Simulation summary

GGA-PBEsol run on tetragonal ScZrNb (I4mm) finished: density = 6.15 g/cm³, states at Fermi level = 1.05 per eV per atom